DFT results

crystal	space group	theory	linear specific heat coefficient γ [mJ/(mol K²)]
Cu2Sr3BaO4Se2	I4mm	PBEsol+DMFT	10.90